We ran DFT (PBE) on calcite-type BFeO$_{3}$ (remark: not the ground state) and found that its volume of the conventional unit cell (hexagonal axes) is 281.4 Å³, its number of atoms in the cell is 30 and its volume per atom is 9.382 Å³.